Calculated properties

1. CeHg₂F₈ (#121): r2SCAN+rVV10 net magnetic moment per formula unit 0.00 μB
2. Sc₃Hf₃Os₄Ir₂ (#123): r2SCAN total magnetic moment 0.00 μB per formula unit
3. Nb₄Sn (#65): r2SCAN net moment 0.00 μB per formula unit
4. AuCl (I41/amd): rev-vdW-DF2 net magnetic moment 0.00 μB/formula unit
5. marcasite LiO2 (Pnnm): r2SCAN+rVV10 net moment 0.00 μB/formula unit
6. Ac₂CuRuO₆ (#87): r2SCAN+U net moment 0.00 μB per formula unit
7. VCuI₂F (#12): LDA net moment per formula unit 0.00 μB
8. Bi₂NiO₆ (#136): r2SCAN+U net moment 0.00 μB per formula unit